DFT results

crystal	symmetry	method	result
SrYAu2Ga4	Amm2	r²SCAN	imaginary dielectric function ε_2 (interband only) at 3 eV 16; imaginary dielectric function ε_2 (interband only) at 5 eV 6.2
SrZrTaIr2	I-4m2	r²SCAN	imaginary dielectric function ε_2 (interband only) at 3 eV 12; imaginary dielectric function ε_2 (interband only) at 5 eV 11
SrMg₂ZnSi	I4mm	r²SCAN	imaginary dielectric function ε_2 (interband only) at 3 eV 13; imaginary dielectric function ε_2 (interband only) at 5 eV 4.7
Na₂PdCl₅	Cmcm	r2SCAN+rVV10	imaginary dielectric function ε_2 (interband only) at 0.5 eV 0.00; imaginary dielectric function ε_2 (interband only) at 0.75 eV 0.03; imaginary dielectric function ε_2 (interband only) at 1 eV 0.16; imaginary dielectric function ε_2 (interband only) at 1.25 eV 0.35; imaginary dielectric function ε_2 (interband only) at 1.5 eV 0.52; imaginary dielectric function ε_2 (interband only) at 2 eV 0.77
NbMoB	Cmcm	r²SCAN	imaginary dielectric function ε_2 (interband only) at 3 eV 22; imaginary dielectric function ε_2 (interband only) at 5 eV 15
La3Ag3Zn8	Immm	r²SCAN	imaginary dielectric function ε_2 (interband only) at 0.5 eV 94; imaginary dielectric function ε_2 (interband only) at 0.75 eV 81; imaginary dielectric function ε_2 (interband only) at 1 eV 49; imaginary dielectric function ε_2 (interband only) at 1.25 eV 32; imaginary dielectric function ε_2 (interband only) at 1.5 eV 25; imaginary dielectric function ε_2 (interband only) at 2 eV 18
MgIr₂Al	P4/mmm	r²SCAN	imaginary dielectric function ε_2 (interband only) at 0.5 eV 21; imaginary dielectric function ε_2 (interband only) at 0.75 eV 6.9; imaginary dielectric function ε_2 (interband only) at 1 eV 3.4; imaginary dielectric function ε_2 (interband only) at 1.25 eV 3.3; imaginary dielectric function ε_2 (interband only) at 1.5 eV 5.5; imaginary dielectric function ε_2 (interband only) at 2 eV 11
Y3Ga2Sn3	Cmcm	r²SCAN	imaginary dielectric function ε_2 (interband only) at 3 eV 19; imaginary dielectric function ε_2 (interband only) at 5 eV 9.3
AuZnBi	R-3m	r2SCAN+rVV10	imaginary dielectric function ε_2 (interband only) at 0.5 eV 93; imaginary dielectric function ε_2 (interband only) at 0.75 eV 46; imaginary dielectric function ε_2 (interband only) at 1 eV 33; imaginary dielectric function ε_2 (interband only) at 1.25 eV 33; imaginary dielectric function ε_2 (interband only) at 1.5 eV 18; imaginary dielectric function ε_2 (interband only) at 2 eV 18
Sc₃Ir₄Zn	P4/mmm	r²SCAN	imaginary dielectric function ε_2 (interband only) at 3 eV 9.0; imaginary dielectric function ε_2 (interband only) at 5 eV 17
CaPdN	P4₂/mmc	r²SCAN	imaginary dielectric function ε_2 (interband only) at 0.5 eV 21; imaginary dielectric function ε_2 (interband only) at 0.75 eV 10; imaginary dielectric function ε_2 (interband only) at 1 eV 5.0; imaginary dielectric function ε_2 (interband only) at 1.25 eV 3.9; imaginary dielectric function ε_2 (interband only) at 1.5 eV 3.7; imaginary dielectric function ε_2 (interband only) at 2 eV 4.4
Nb₃GaCN	P3̄m1	r²SCAN	imaginary dielectric function ε_2 (interband only) at 0.5 eV 64; imaginary dielectric function ε_2 (interband only) at 0.75 eV 56; imaginary dielectric function ε_2 (interband only) at 1 eV 36; imaginary dielectric function ε_2 (interband only) at 1.25 eV 30; imaginary dielectric function ε_2 (interband only) at 1.5 eV 38; imaginary dielectric function ε_2 (interband only) at 2 eV 32
Ti2MnB2	P4/mbm	r²SCAN	imaginary dielectric function ε_2 (interband only) at 0.5 eV 45; imaginary dielectric function ε_2 (interband only) at 0.75 eV 34; imaginary dielectric function ε_2 (interband only) at 1 eV 28; imaginary dielectric function ε_2 (interband only) at 1.25 eV 22; imaginary dielectric function ε_2 (interband only) at 1.5 eV 24; imaginary dielectric function ε_2 (interband only) at 2 eV 26
Ba2AgGaN	P21/m	r2SCAN+rVV10	imaginary dielectric function ε_2 (interband only) at 3 eV 7.6; imaginary dielectric function ε_2 (interband only) at 5 eV 4.3
La₆RhPt₅	C2/m	r²SCAN	imaginary dielectric function ε_2 (interband only) at 0.5 eV 4.1; imaginary dielectric function ε_2 (interband only) at 0.75 eV 1.7; imaginary dielectric function ε_2 (interband only) at 1 eV 2.1; imaginary dielectric function ε_2 (interband only) at 1.25 eV 12; imaginary dielectric function ε_2 (interband only) at 1.5 eV 26; imaginary dielectric function ε_2 (interband only) at 2 eV 21
Ta₂Cr₃Ge	P6₃/mmc	r²SCAN	imaginary dielectric function ε_2 (interband only) at 3 eV 20; imaginary dielectric function ε_2 (interband only) at 5 eV 12
Ca₂Ni₄ZnP₃	P4̄m2	r²SCAN	imaginary dielectric function ε_2 (interband only) at 0.5 eV 59; imaginary dielectric function ε_2 (interband only) at 0.75 eV 31; imaginary dielectric function ε_2 (interband only) at 1 eV 22; imaginary dielectric function ε_2 (interband only) at 1.25 eV 18; imaginary dielectric function ε_2 (interband only) at 1.5 eV 16; imaginary dielectric function ε_2 (interband only) at 2 eV 14
SrLaAu₂	Fm3̄m	r²SCAN	imaginary dielectric function ε_2 (interband only) at 0.5 eV 81; imaginary dielectric function ε_2 (interband only) at 0.75 eV 28; imaginary dielectric function ε_2 (interband only) at 1 eV 13; imaginary dielectric function ε_2 (interband only) at 1.25 eV 11; imaginary dielectric function ε_2 (interband only) at 1.5 eV 11; imaginary dielectric function ε_2 (interband only) at 2 eV 7.2
La₂MgAl	Imm2	r²SCAN	imaginary dielectric function ε_2 (interband only) at 0.5 eV 72; imaginary dielectric function ε_2 (interband only) at 0.75 eV 57; imaginary dielectric function ε_2 (interband only) at 1 eV 37; imaginary dielectric function ε_2 (interband only) at 1.25 eV 34; imaginary dielectric function ε_2 (interband only) at 1.5 eV 28; imaginary dielectric function ε_2 (interband only) at 2 eV 23
LaPdBN	P4/nmm	r²SCAN	imaginary dielectric function ε_2 (interband only) at 3 eV 8.8; imaginary dielectric function ε_2 (interband only) at 5 eV 5.3
NbZn₃Al₃	R3̄m	r²SCAN	imaginary dielectric function ε_2 (interband only) at 3 eV 18; imaginary dielectric function ε_2 (interband only) at 5 eV 12
LaBN	Cmcm	r²SCAN	imaginary dielectric function ε_2 (interband only) at 0.5 eV 6.5; imaginary dielectric function ε_2 (interband only) at 0.75 eV 4.4; imaginary dielectric function ε_2 (interband only) at 1 eV 4.2; imaginary dielectric function ε_2 (interband only) at 1.25 eV 3.1; imaginary dielectric function ε_2 (interband only) at 1.5 eV 2.9; imaginary dielectric function ε_2 (interband only) at 2 eV 5.3
Y₂AgSi	Amm2	r²SCAN	imaginary dielectric function ε_2 (interband only) at 3 eV 8.3; imaginary dielectric function ε_2 (interband only) at 5 eV 9.2
Sc2Ni2Ga3	C2/m	r²SCAN	imaginary dielectric function ε_2 (interband only) at 0.5 eV 57; imaginary dielectric function ε_2 (interband only) at 0.75 eV 42; imaginary dielectric function ε_2 (interband only) at 1 eV 37; imaginary dielectric function ε_2 (interband only) at 1.25 eV 31; imaginary dielectric function ε_2 (interband only) at 1.5 eV 20; imaginary dielectric function ε_2 (interband only) at 2 eV 16
Ag₂Zn₃	R3̄m	r²SCAN	imaginary dielectric function ε_2 (interband only) at 0.5 eV 98; imaginary dielectric function ε_2 (interband only) at 0.75 eV 62; imaginary dielectric function ε_2 (interband only) at 1 eV 32; imaginary dielectric function ε_2 (interband only) at 1.25 eV 29; imaginary dielectric function ε_2 (interband only) at 1.5 eV 16; imaginary dielectric function ε_2 (interband only) at 2 eV 12
Sc₂Rh₃Si	P6₃/mmc	r²SCAN	imaginary dielectric function ε_2 (interband only) at 0.5 eV 68; imaginary dielectric function ε_2 (interband only) at 0.75 eV 50; imaginary dielectric function ε_2 (interband only) at 1 eV 35; imaginary dielectric function ε_2 (interband only) at 1.25 eV 31; imaginary dielectric function ε_2 (interband only) at 1.5 eV 32; imaginary dielectric function ε_2 (interband only) at 2 eV 27
Ta₄C₂PS	P6̄m2	r²SCAN	imaginary dielectric function ε_2 (interband only) at 3 eV 11; imaginary dielectric function ε_2 (interband only) at 5 eV 10
La3Cu2Zn	Cmmm	r²SCAN	imaginary dielectric function ε_2 (interband only) at 0.5 eV 58; imaginary dielectric function ε_2 (interband only) at 0.75 eV 34; imaginary dielectric function ε_2 (interband only) at 1 eV 24; imaginary dielectric function ε_2 (interband only) at 1.25 eV 21; imaginary dielectric function ε_2 (interband only) at 1.5 eV 20; imaginary dielectric function ε_2 (interband only) at 2 eV 18
TaRhAu₂	I4̄m2	r²SCAN	imaginary dielectric function ε_2 (interband only) at 3 eV 23; imaginary dielectric function ε_2 (interband only) at 5 eV 9.5
Sr₂SnGe	Amm2	r²SCAN	imaginary dielectric function ε_2 (interband only) at 3 eV 14; imaginary dielectric function ε_2 (interband only) at 5 eV 5.2
Th2Zn2In	Cmmm	r²SCAN	imaginary dielectric function ε_2 (interband only) at 3 eV 10; imaginary dielectric function ε_2 (interband only) at 5 eV 6.9
In₂Ga₂Sn	C2/m	r²SCAN	imaginary dielectric function ε_2 (interband only) at 0.5 eV 170; imaginary dielectric function ε_2 (interband only) at 0.75 eV 120; imaginary dielectric function ε_2 (interband only) at 1 eV 93; imaginary dielectric function ε_2 (interband only) at 1.25 eV 71; imaginary dielectric function ε_2 (interband only) at 1.5 eV 56; imaginary dielectric function ε_2 (interband only) at 2 eV 33